First-principles data

Task: estimate the r2SCAN meta-GGA result for Ti₂Fe₃Al in P6₃/mmc.
Answer: plasma frequency 2.90 eV, rms Fermi velocity ⟨v_F²⟩^(1/2) 3.17 ×10⁵ m/s, ρλ 19.8 ×10⁻¹⁶ Ω m², smallest principal plasma frequency 2.52 eV, highest plasma frequency ωp in any direction 3.53 eV and ρλ product along the best axis 13.3 ×10⁻¹⁶ Ω m²

Q: What does r²SCAN+rVV10 give for K₃Gd₃P₄S₁₆ in C2/c?
A: The NV (300 K) is 2.8e+20 cm⁻³, the splitting between the top valence band and the next same-spin band is 0.00 eV and the separation of the valence-band edges of the two spin channels is 0.04 eV.

Task: estimate the HSE06 hybrid DFT result for FrRb₂Br₃ in P3̄m1.
Answer: calculated minimum direct band gap 5.28 eV, calculated SOC-corrected band gap 5.09 eV and calculated lowest direct bandgap including spin-orbit interaction 5.09 eV

Task: estimate the r2SCAN meta-GGA result for Pt₂CuGe in Cmcm.
Answer: ε2^inter(3 eV) 13 and ε2^inter(5 eV) 6.5

Q: What does r2SCAN meta-GGA give for Fe3Co in P4/nmm?
A: The log-log slope of magnetic moment versus volume is 0.51 and the incompressibility K is 187 GPa.

Task: estimate the HSE06 hybrid DFT result for C at the O position paired with Be at the Ga position in monoclinic Ga₂O₃.
Answer: Eb for n-type limit, EF = Ec (positive = bound) -1.44 eV and Eb for neutral defects (positive = bound) 1.12 eV

Q: What does r²SCAN+rVV10 give for WAl2As4 in P1?
A: The average volume per atom is 20.2 Å³ per atom.

Task: estimate the r2SCAN meta-GGA result for NdCu₄Au in F4̄3m.
Answer: bare Drude plasma energy 3.28 eV, lowest plasmon excitation energy 10.99 eV, solar absorptivity of the opaque material 40 %, luminous transmittance of a 10 nm thick film 21 % and average interband contribution to Im(ε) in the 800–2500 nm range 41

Q: What does HSE06 hybrid DFT give for HgZn₃S₂Se₂ in R3m (-1% biaxial strain in the (0001) plane)?
A: The average volume per atom is 22.6 Å³ per atom.

Task: estimate the r2SCAN meta-GGA result for the neutral Sn self-interstitial in Cd₄Sn₅GeO₁₆ in P1̄ (26-atom cell, from the pure elements).
Answer: formation energy E_f 0.99 eV

Task: estimate the r²SCAN+rVV10 with HSE06 band edges result for P63/mmc CuAlO2(10-10) on Fm-3m CaSe(100).
Answer: valence band lineup (CuAlO₂ measured from CaSe) -0.718 eV and conduction band lineup (CuAlO₂ measured from CaSe) -0.0611 eV

Task: estimate the r²SCAN+rVV10 result for MgGa₂Se₂S₂ in R3̄m.
Answer: mean force-constant self-term for Mg 91 N/m, mean force-constant self-term for Ga 170 N/m, mean force-constant self-term for Se 132 N/m and mean force-constant self-term for S 144 N/m

Q: What does r2SCAN meta-GGA give for a statistically disordered mixed crystal of PdTe₀.₅Sb₀.₅ in P6₃/mmc?
A: The mixing enthalpy is 0.6 meV/atom, the enthalpic interaction parameter is 0.005 eV per shared site, the density ρ is 9.03 g/cc and the relative volume of mixing ΔV_mix/V_Vegard is 0.3 %.

Q: What does GGA-PBEsol give for Nb4AsP3 in C2 (+1.5% biaxial strain in the (001) plane)?
A: The lowest zone-centre optic mode frequency (negative when imaginary) is 144.0 cm^-1.

Q: What does r2SCAN meta-GGA give for Na₃PdH₄ in Pmn2₁?
A: The average QTAIM atomic volume of Na is 10.1 Å³, the average QTAIM atomic volume of Pd is 30.2 Å³ and the average QTAIM atomic volume of H is 11.0 Å³.

Task: estimate the HSE06, corrected for spin-orbit coupling result for Ag₂MoI₄O₁₄ in C2/c.
Answer: calculated minimum direct band gap 3.63 eV

Q: What does r2SCAN meta-GGA give for MgZrPd₂Bi₂ in I4̄2d?
A: The reflectivity at 450 nm is 49 %, the reflectivity at 550 nm is 49 %, the reflectivity at 633 nm is 49 % and the reflectivity at 650 nm is 49 %.

Q: What does r2SCAN meta-GGA give for Ca₂YCu₉ in P6₃/mmc?
A: The ε2^inter(3 eV) is 7.1 and the ε2^inter(5 eV) is 6.0.

Task: estimate the HSE06 hybrid DFT result for Ta₅W₃N₈ in C2/m.
Answer: polycrystalline longitudinal elastic wave velocity vl 6.316 km s⁻¹, polycrystalline transverse sound velocity 3.404 km s⁻¹ and Debye temperature from elastic wave velocities 519.2 K

Task: estimate the r²SCAN+rVV10 with HSE06 band edges result for a hafnium diboride (101̄1) contact to indium antimonide (110) (remark: this method failed a lab check: a barrier's change between two metals on one substrate).
Answer: Schottky barrier height for electrons -0.388 eV and Schottky barrier height for holes 0.477 eV

Task: estimate the r²SCAN+rVV10 result for Dy₂MgTiO₆ in P2₁/c.
Answer: static dielectric constant ε0 22.4
When Dy2MgTiO6 (P21/c) is measured, the static permittivity is 23 (ceramic, at 10 GHz).

Q: What does r2SCAN meta-GGA give for Cd4Al6O12Te in I-43m?
A: The density ρ is 4.27 g/cc, the formation energy with respect to competing phases is -15 meV/atom and the cohesive energy (E_coh) is 5.25 eV per atom.

Task: estimate the rVV10 result for S at the Br position in RhTe₆Br₃ in R3̄c (1 in 12) (remark: doubtful).
Answer: total spin magnetic moment of the cell 0.498 μB and maximum local spin moment 0.058 μB

Task: estimate the r²SCAN+rVV10 result for C₁₀H₁₆MnO₉S in P2₁.
Answer: B/G 3.30, P-wave velocity VP 4.00 km s⁻¹, shear wave velocity 1.86 km s⁻¹, average acoustic velocity 2.09 km s⁻¹, ΘD 299 K and minimum phonon thermal conductivity 0.99 W/(m·K)